[r2SCAN+rVV10] CuSnO2 (copper tin oxide) (P4mm) (remark: doubtful: it relaxed to a cell whose proportions differ from the given one's by over 8%): cell volume V = 63.32 Å³, number of atoms in the cell = 4
[r2SCAN+rVV10] SnMoO4 (P213): cell volume V = 373.2 Å³, number of formula units Z = 4, volume per atom = 15.55 Å³
[MS1] Sm2SbO2 (I4/mmm): cell volume V (Z = 2) = 212.5 Å³
[LDA] TiSn4S9Se (P3m1): cell volume V (Z = 1) = 316.4 Å³
[PBE] vacancy-ordered double perovskite Rb2TeCl6 (Fm-3m): cell volume V (Z = 4) = 1181 Å³
[SevenNet-l3i5+D3(BJ) (machine-learned potential)] Sc5InN6 (scandium indium nitride) (P2/m): cell volume V (Z = 1) = 137.7 Å³
[PBE+D3(BJ)] PtPdS4 (platinum palladium sulfide) (P2/m): cell volume V = 101.0 Å³, number of atoms in the cell = 6
[r2SCAN] zinc-blende SnGe: cell volume V = 229.2 Å³, number of formula units Z = 4
[PET-OMAD-S+D3(BJ) (machine-learned potential)] TeO2 (P42/mbc): cell volume V = 360.7 Å³, number of atoms in the cell = 24, volume per atom = 15.03 Å³
[r2SCAN] K2CN2 (C2/m): cell volume V (10 atoms) = 178.8 Å³
[HSE12s] delta-Pd2Al3 (P-3m1): cell volume V (5 atoms) = 79.10 Å³
[LDA] NiAg4 intermetallic (C2/m): cell volume V (Z = 2) = 149.2 Å³
[PBEsol] CrB-type YGe (Cmcm): cell volume V = 176.2 Å³, number of atoms in the cell = 8
[PBE+D3(BJ)] 1T-PtSe2: cell volume V (Z = 1) = 59.38 Å³
[PBEsol] Li3AlP2 (lithium aluminum phosphide) (Ibam): cell volume V = 383.0 Å³, number of atoms in the cell = 24, volume per atom = 15.96 Å³
[AM05] Rb2Bi2O5 (rubidium bismuth oxide) (P1) (remark: doubtful: a reported test of magnetic order or of stability may not show what is said of it): cell volume V = 194.8 Å³, number of formula units Z = 1
[HSE06] tetragonal InTe (I4/mcm): cell volume V = 528.7 Å³, number of formula units Z = 8
[PET-OMat-S (machine-learned potential)] cubic perovskite BaIrO3: cell volume V = 68.07 Å³, number of atoms in the cell = 5
[PBEsol] Ag4Sn (Ccce): cell volume V = 394.9 Å³, number of atoms in the cell = 20
[r2SCAN] tetragonal PbTiO3: cell volume V = 66.20 Å³, number of formula units Z = 1, volume per atom = 13.24 Å³
[r2SCAN+rVV10] CsBa6HfRu4O18 (P3m1): cell volume V = 457.8 Å³, number of atoms in the cell = 30
[rev-vdW-DF2] Sn3S4SeTe (P3m1): cell volume V (Z = 1) = 224.3 Å³
[PBEsol] ZnPtO3 (zinc platinum oxide) (Cmmm): cell volume V (20 atoms) = 221.0 Å³
[revTPSS] LiCaAs (lithium calcium arsenide) (P6_3/mmc): cell volume V = 124.1 Å³, number of atoms in the cell = 6